Q: What does r²SCAN give for CaZn2P2 (P-3m1)?
A: The bulk modulus is 74 GPa.

Task: estimate the r²SCAN result for RuLa2Si (Amm2).
Answer: bulk modulus 60 GPa